CrScZnS4 (No. 74) by r2SCAN meta-GGA => volume of the unit cell 538.7 Å³, number of atoms in the cell 28